DFT results

We ran r2SCAN+rVV10 on V2P4S13 (P-1) and found that its modulus of rigidity (G) is 10.0 GPa, its Young's modulus E is 25.2 GPa, its Poisson's coefficient ν is 0.27, its mass density is 2.41 g cm⁻³, its bulk modulus (K) is 15.2 GPa and its elastic anisotropy index Aᵁ is 7.3.
When Hf9Cr4Fe (P6_3/mmc) is calculated with r²SCAN, the modulus of rigidity (G) is 53 GPa and the Young's modulus E is 135 GPa.
We ran r²SCAN on Ca4Si2O7F2 (P21/c) and found that its modulus of rigidity (G) is 51.7 GPa, its Young's modulus E is 131 GPa, its Poisson's coefficient ν is 0.27, its mass density is 3.00 g cm⁻³, its bulk modulus (K) is 93.6 GPa and its elastic anisotropy index Aᵁ is 0.04. When Ca4Si2O7F2 (P21/c) is measured, the density is 2.978 g/cm³ (cuspidine, calculated from X-ray cell).
We ran r²SCAN on Y2Ni2Te (P-6m2) and found that its modulus of rigidity (G) is 30.7 GPa, its Young's modulus E is 81.9 GPa, its Poisson's coefficient ν is 0.34, its mass density is 6.33 g cm⁻³, its bulk modulus (K) is 82.7 GPa and its elastic anisotropy index Aᵁ is 0.15.
When C7H3CdNO4 (P2_1/c) is calculated with r2SCAN+rVV10, the modulus of rigidity (G) is 12.9 GPa, the Young's modulus E is 33.3 GPa, the Poisson's coefficient ν is 0.30, the mass density is 2.78 g cm⁻³, the bulk modulus (K) is 21.9 GPa and the elastic anisotropy index Aᵁ is 3.2.
We ran r²SCAN on La2SnO5 (Pnma) and found that its modulus of rigidity (G) is 52 GPa and its Young's modulus E is 138 GPa.
We ran r²SCAN on BaPtAg2 (R3m) and found that its modulus of rigidity (G) is 20.3 GPa, its Young's modulus E is 54.0 GPa, its Poisson's coefficient ν is 0.33, its mass density is 8.78 g cm⁻³, its bulk modulus (K) is 50.9 GPa and its elastic anisotropy index Aᵁ is 2.2.
We ran r²SCAN on LaPdIn5 (P4/mmm) and found that its modulus of rigidity (G) is 31.8 GPa, its Young's modulus E is 82.1 GPa, its Poisson's coefficient ν is 0.29, its mass density is 7.87 g cm⁻³, its bulk modulus (K) is 65.8 GPa and its elastic anisotropy index Aᵁ is 0.13.
We ran r²SCAN on YbPd2Sn (Fm-3m) and found that its modulus of rigidity (G) is 31.3 GPa, its Young's modulus E is 85.9 GPa, its Poisson's coefficient ν is 0.37, its mass density is 11.1 g cm⁻³, its bulk modulus (K) is 111 GPa and its elastic anisotropy index Aᵁ is 0.15.
We ran r²SCAN on Y8P3NS3 (R-3m) and found that its modulus of rigidity (G) is 59.4 GPa, its Young's modulus E is 146 GPa, its Poisson's coefficient ν is 0.23, its mass density is 4.52 g cm⁻³, its bulk modulus (K) is 89.9 GPa and its elastic anisotropy index Aᵁ is 0.59.
When PtAg3 (R-3m) is calculated with r²SCAN, the modulus of rigidity (G) is 44.4 GPa, the Young's modulus E is 120 GPa, the Poisson's coefficient ν is 0.36, the mass density is 13 g cm⁻³, the bulk modulus (K) is 139 GPa and the elastic anisotropy index Aᵁ is 1.3.
We ran r²SCAN on Sr2NiZnN (P4/mmm) and found that its modulus of rigidity (G) is 32.5 GPa, its Young's modulus E is 82.8 GPa, its Poisson's coefficient ν is 0.27, its mass density is 4.94 g cm⁻³, its bulk modulus (K) is 58.6 GPa and its elastic anisotropy index Aᵁ is 1.8.
We ran r2SCAN+rVV10 on cadmium polonide (F-43m) and found that its modulus of rigidity (G) is 10.9 GPa, its Young's modulus E is 29.8 GPa, its Poisson's coefficient ν is 0.37, its mass density is 7.08 g cm⁻³, its bulk modulus (K) is 37.4 GPa and its elastic anisotropy index Aᵁ is 1.1. As measured, it has a density of 7.2 g/cm³ (sphalerite).
We ran r²SCAN on ZrAuIn (F-43m) and found that its modulus of rigidity (G) is 56 GPa and its Young's modulus E is 145 GPa.
We ran r²SCAN on Au9Ge2O8(NO3) (P1) and found that its modulus of rigidity (G) is 13 GPa and its Young's modulus E is 36 GPa.
We ran r2SCAN+rVV10 on C10H22Cl2N2O4 (P-1) and found that its modulus of rigidity (G) is 4.1 GPa, its Young's modulus E is 11.1 GPa, its Poisson's coefficient ν is 0.35, its mass density is 1.39 g cm⁻³, its bulk modulus (K) is 11.0 GPa and its elastic anisotropy index Aᵁ is 5.7.
When KAsTe (R-3m) is calculated with r²SCAN, the modulus of rigidity (G) is 7 GPa and the Young's modulus E is 18 GPa.
We ran r²SCAN on Hf2TiPd3 (Cmmm) and found that its modulus of rigidity (G) is 29.0 GPa, its Young's modulus E is 81.6 GPa, its Poisson's coefficient ν is 0.41, its mass density is 11.4 g cm⁻³, its bulk modulus (K) is 146 GPa and its elastic anisotropy index Aᵁ is 2.5.
We ran r²SCAN on V3SiC (Pnma) and found that its modulus of rigidity (G) is 139 GPa, its Young's modulus E is 346 GPa, its Poisson's coefficient ν is 0.25, its mass density is 5.63 g cm⁻³, its bulk modulus (K) is 228 GPa and its elastic anisotropy index Aᵁ is 0.29.
When CaMoO4 (F-43m) is calculated with r²SCAN, the modulus of rigidity (G) is 5 GPa and the Young's modulus E is 15 GPa. As measured, CaMoO4 (I41/a) has a Young's modulus of 103 GPa. As measured, CaMoO4 (powellite, I41/a) has a shear modulus of 39.9 GPa (single crystal, 298 K, isotropic average).
We ran r²SCAN on Ca2NiC2 (C2/c) and found that its modulus of rigidity (G) is 24 GPa and its Young's modulus E is 64 GPa.
When K4Nb9O16 (Fmm2) is calculated with r²SCAN, the modulus of rigidity (G) is 71 GPa and the Young's modulus E is 180 GPa.
When CaRh6Ge3Si (P-6m2) is calculated with r²SCAN, the modulus of rigidity (G) is 85.0 GPa, the Young's modulus E is 222 GPa, the Poisson's coefficient ν is 0.31, the mass density is 9.02 g cm⁻³, the bulk modulus (K) is 190 GPa and the elastic anisotropy index Aᵁ is 0.18.
When TaSi (Pnma) is calculated with r²SCAN, the modulus of rigidity (G) is 103 GPa and the Young's modulus E is 266 GPa.